Computed values

* K3PaTe8 [I-42m]: r²SCAN+rVV10 Pa-site Vzz -10.3 ×10²¹ V/m², asymmetry parameter of the electric field gradient at Pa 0.00
* Ba4PoTe3 [Pm-3m, #221], +2.4% (001) biaxial strain: PET-MAD-S 1.6 (machine-learned potential) strain energy per atom 11.36 meV/atom, mean in-plane stress σ∥ (positive = tensile) 1.605 GPa
* V3WSe8 [Cm, #8], T/K = 600: r²SCAN+rVV10 phononic part of the thermal conductivity 8.1 W m⁻¹ K⁻¹, lattice thermal conductivity without isotope scattering 8.2 W m⁻¹ K⁻¹, phonon thermal conductivity κph in grains of size 100 nm 5.3 W m⁻¹ K⁻¹, thermal diffusivity due to phonons 4.1 mm²/s, CV per unit volume 1.98 MJ/(m³ K), heat-capacity-weighted anharmonic linewidth-to-frequency ratio in percent 1.5
* Fe2PdBr6Cl2 [P-3]: r²SCAN+U+rVV10 shifted to the HSE06 gap n∞ 2.21, high-frequency dielectric constant 4.90, index of refraction at 589 nm 2.65, long-wavelength Δn 0.032, birefringence at 589 nm 0.163, direct-transition absorption onset at α = 1 × 10⁴ cm⁻¹ 2.34 eV